Simulation summary

* LaEuAl2O6 (Imm2): DFT-r2SCAN Al–O nearest-neighbor distance 1.89 Å, Eu–O nearest-neighbor distance 2.38 Å, La–O nearest-neighbor distance 2.42 Å
* chalcopyrite ZnGeAs2, +1.2% (110) biaxial strain: DFT-r2SCAN lattice strain perpendicular to the (110) planes -0.615 %
* MnAsS4, Ge incorporated on the As sublattice in a sheet, substituted fraction x = 1/6: DFT-r2SCAN mean density of states in a window of roughly ±0.4 eV centred on EF 0.168 states/eV per atom, spin polarization near the Fermi level -7.80 %, total spin magnetic moment of the cell 13.79 μ_B, highest spin moment of any atom 2.828 μ_B
* Sr2Rh2Ga (Immm): DFT-r2SCAN wavelength at the reflectance minimum 390 nm, dip reflectivity R_dip 43 %
* Ba3Zn2Ge4 (C2/m): DFT-r2SCAN ρλ product along the least favorable axis 160 ×10⁻¹⁶ Ω m²
* (Hf0.73Si0.27)O2 glass: r2SCAN with HSE06's shift (remark: a learned potential made the glass) theoretical Tauc optical gap 5.705 eV, refractive index at a wavelength of 633 nm 1.940
* DyP(110) surface (Fm-3m), DyP termination above DyP: DFT-r2SCAN perpendicular relaxation of the outermost dysprosium atoms away from the slab's central plane -0.19 Å, perpendicular relaxation of the outermost phosphorus atoms away from the slab's central plane 0.03 Å
* Ti3NiIr2InAl2 (Amm2): DFT-r2SCAN spectral reflectance R(λ) at 450 nm 54 %, spectral reflectance R(λ) at 550 nm 54 %, spectral reflectance R(λ) at 633 nm 57 %, spectral reflectance R(λ) at 650 nm 58 %